Calculated properties

| Compound | Space group | System | observed | Theory | Result |
|---|---|---|---|---|---|
| SiO₂ (silicon dioxide) | C222₁ | - | SiO2 (amorphous, fused quartz): refractive index = 1.46 (visible); SiO2 (phase not stated): electronic permittivity = 2.3 (square of refractive index) | DFT (PBEsol) | lowest optical phonon at the zone centre (negative if imaginary) 40.91 cm⁻¹; mean electronic relative permittivity 2.228; long-wavelength refractive index (mean over directions) 1.493 |
| m-gallium(II) telluride | - | - | - | PET-MAD-S 1.6+D3(BJ) (machine-learned potential) | lowest optical phonon at the zone centre (negative if imaginary) 43.76 cm⁻¹ |
| Ruddlesden-Popper ZrBa₂O₄ | - | (001) biaxial strain, ε = -4.5% | - | r2SCAN meta-GGA | lowest optical phonon at the zone centre (negative if imaginary) 96.10 cm⁻¹; mean electronic relative permittivity 4.200; long-wavelength refractive index (mean over directions) 2.049; birefringence (extraordinary less ordinary index) -0.011 |
| BiAuCaSr | F-43m | - | - | BEEF-vdW | lowest optical phonon at the zone centre (negative if imaginary) 40.87 cm⁻¹ |
| Al₃Ru₂ | P-3m1 | - | - | AM05 | lowest optical phonon at the zone centre (negative if imaginary) 156.1 cm⁻¹ |
| Ni₇Ge | Fm-3m | (001) biaxial strain, ε = +1.2% | - | r2SCAN meta-GGA | lowest optical phonon at the zone centre (negative if imaginary) 121.7 cm⁻¹ |
| AlGa₅P₃As₃ | P3m1 | - | - | PET-MAD-S 1.6 (machine-learned potential) | lowest optical phonon at the zone centre (negative if imaginary) 43.35 cm⁻¹; mean lattice thermal conductivity at 300 K 25.52 W/(m K); lattice thermal conductivity across the c axis at 300 K 30.28 W/(m K); lattice thermal conductivity along the c axis at 300 K 15.99 W/(m K); mean lattice thermal conductivity at 300 K with a single isotope of each element 26.03 W/(m K) |
| SnSrF₆ | R-3m | - | - | DFT (PBEsol) | lowest optical phonon at the zone centre (negative if imaginary) -67.25 cm⁻¹ |
| PdRb₂Se₂ | Immm | - | - | DFT (PBEsol) | lowest optical phonon at the zone centre (negative if imaginary) 53.58 cm⁻¹; mean electronic relative permittivity 6.460; long-wavelength refractive index (mean over directions) 2.542 |
| Al6PAs5 | C222 | -1.5% biaxial strain in the (001) plane | - | r2SCAN meta-GGA | lowest optical phonon at the zone centre (negative if imaginary) 99.02 cm⁻¹; mean lattice thermal conductivity at 300 K 57.49 W/(m K); mean lattice thermal conductivity at 300 K with a single isotope of each element 57.49 W/(m K) |
| Zr2Se | P63/mmc | +1.5% biaxial strain in the (11-20) plane | - | r2SCAN meta-GGA | lowest optical phonon at the zone centre (negative if imaginary) 80.72 cm⁻¹ |
| Hf₂Ge | I4/mcm | +1% strain along [110], no Poisson relaxation | - | HSE06 hybrid DFT | lowest optical phonon at the zone centre (negative if imaginary) 75.55 cm⁻¹ |
| In3N2Sb | P31m | - | - | PET-OMAD-S (machine-learned potential) | lowest optical phonon at the zone centre (negative if imaginary) 52.12 cm⁻¹ |
| Pt₅Ti | Cmmm | lattice parameters set to TiRu₅ values | - | HSE06 hybrid DFT | lowest optical phonon at the zone centre (negative if imaginary) 106.7 cm⁻¹ |
| V₂MnPbK₂O₈ | P-3m1 | - | - | PET-OMat-S (machine-learned potential) | lowest optical phonon at the zone centre (negative if imaginary) -58.57 cm⁻¹ |
| SnNi₅Sb | P4/mmm | - | - | PET-OMat-S (machine-learned potential) | lowest optical phonon at the zone centre (negative if imaginary) 100.2 cm⁻¹ |